r²SCAN+D3(BJ) gives Hf2SnS5Se (space group P3m1) an electron effective mass of 0.52 m0.
vdW-DF-cx predicts that AgBC4N4 (space group P-43m) (pressurized to 1.5 GPa) has an electron effective mass of 2.77 m0.
GGA-PBEsol predicts that HgBe3S2Se2 (space group Pmm2) has an electron effective mass of 0.25 m0.
r²SCAN+U gives VSF3 (space group P21/c) an electron effective mass of 12.00 m0.
LDA gives CsRbK2Au2Sb2 (space group Pm) an electron effective mass of 0.38 m0.
r²SCAN predicts that 2H-AgAlO2 has an electron effective mass of 0.52 m0.
r²SCAN+rVV10 predicts that Ra2SrSe3 (space group P-3m1) has an electron effective mass of 0.43 m0.
r²SCAN gives BaHf(BO3)2 (space group R-3c) an electron effective mass of 1.20 m0.
r²SCAN+rVV10 predicts that C11H14N4O5 (space group P-1) has an electron effective mass of 8.10 m0.
r²SCAN+rVV10 predicts that C11H12O3 (space group C2) has an electron effective mass of 7.90 m0.
SCAN+rVV10 predicts that Sn2PtS6 (space group P-3m1) has an electron effective mass of 0.47 m0.
r²SCAN gives Sr2BiOsO6 (space group C2/m) an electron effective mass of 0.74 m0.
HSE predicts that BeCu2GeSeS3 (space group Cm) has an electron effective mass of 0.35 m0.
r²SCAN+U gives BaCoNb2O8 (space group P-1) an electron effective mass of 26.00 m0.
r²SCAN+rVV10 gives GeTe (space group Pmmn) an electron effective mass of 0.08 m0.
r²SCAN+rVV10 gives CaAg2HgBr6 (space group R3) an electron effective mass of 0.39 m0.
r²SCAN+U predicts that CoAl2TeO8 (space group Cmmm) has an electron effective mass of 2.90 m0.
optB86b-vdW gives CdSnO3 (space group R3c) an electron effective mass of 0.16 m0.
r²SCAN+U predicts that RbBaCrF6 (space group Imma) has an electron effective mass of 2.10 m0.
r²SCAN predicts that CsRbMgCrH6 (space group P3m1) has an electron effective mass of 1.50 m0.
r²SCAN predicts that Na3Mn2BiO6 (space group C2) has an electron effective mass of 1.87 m0.
r²SCAN+rVV10 predicts that K2NaGaSb2 (space group Ibam) has an electron effective mass of 0.88 m0.
HSE gives CsRbLi4BiSb (space group Pmm2) an electron effective mass of 0.20 m0.
r²SCAN predicts that Au2S (space group Pn-3m) has an electron effective mass of 0.26 m0.